When nitrogen incorporated on the oxygen sublattice in Sr₂Zr₃O₈ in C2/m, No. 12 (4i, frac. coords. 0.1 0 0.41, growth conditions minimizing the defect's E_form) is calculated with r2SCAN with HSE06 band edges (remark: further charges may be stable), the formation energy with Fermi level in mid gap is 1.52 eV.
When GaTiAsO₆ in Pc, No. 7 is calculated with r2SCAN+rVV10, the magnetic moment is 0.00 μB per atom.
When a self-trapped hole (STH) in C₆H₃Cl₂OTl in P2₁/c, No. 14 is calculated with r2SCAN+rVV10, the trapping energy is 0.31 eV, the level above valence band is 0.75 eV, the distortion energy is 0.44 eV and the hopping barrier is 0.04 eV.
When Y₄NiPd₃ in Pm, No. 6 is calculated with r²SCAN, the unscreened plasma energy of free electrons is 3.65 eV, the least unscreened plasma energy over polarisations is 2.99 eV, the lowest plasmon is 11.40 eV, the plasmonic quality −ε1/ε2 at 633 nm is 0.13, the sunlight absorbed by an opaque piece is 42 % and the daylight through a 10 nm film is 29 %.
When Sr₂AgPtO₆ in P2₁/c, No. 14 is calculated with r²SCAN, the sizes of spin moments (with spin-orbit coupling, Ag) is 0.51 μB, the sizes of spin moments (with spin-orbit coupling, Pt) is 0.47 μB, the sizes of spin moments (with spin-orbit coupling, O) is 0.25 μB and the net spin moment (with spin-orbit coupling) is 2.75 μB per formula unit.
When CrNi₉Ge₂ in P4/mmm, No. 123 is calculated with r²SCAN, the plasma frequency is 2.17 eV, the rms Fermi velocity is 1.76 ×10⁵ m/s, the resistivity times mean free path is 21.2 ×10⁻¹⁶ Ω m², the lowest plasma frequency is 1.87 eV, the highest plasma frequency is 2.31 eV and the resistivity times mean free path along best axis is 18.7 ×10⁻¹⁶ Ω m².
When Ca₈Fe₃N₈ in C2/m, No. 12 is calculated with r²SCAN, the elastic constant (C46) is 3.0 GPa.
When a ZrO₂(111) [Fm-3m]/Ca₂Pt₃O₈(0001) [R-3m] stack is calculated with r2SCAN+rVV10 with HSE06 band edges, the valence offset (film less substrate) is -3.24 eV and the conduction offset (film less substrate) is -1.20 eV.
We ran r²SCAN on BaNiSn₂ in Cmmm, No. 65 and found that its formation energy is -0.49 eV per atom.
When p-type conduction in Sc₂GaF₉ in P-3m1, No. 164 is calculated with HSE06 + spin-orbit coupling, the highest power factor over relaxation time (300 K) is 35 ×10¹⁰ W/(m K² s), the highest power factor over relaxation time (600 K) is 47 ×10¹⁰ W/(m K² s) and the highest power factor over relaxation time (900 K) is 53 ×10¹⁰ W/(m K² s).
When Ba₃Sr₂CaTe₆ in C2/m, No. 12 (T = 600 K) is calculated with r2SCAN+rVV10, the lattice thermal conductivity (a) is 2.4 W/(m K), the lattice thermal conductivity (b) is 2.3 W/(m K) and the lattice thermal conductivity (c) is 2.2 W/(m K).
When Cu₂HgSiSe₄ in I-42m, No. 121 is calculated with DFT-LDA, the formation energy is -0.27 eV per atom.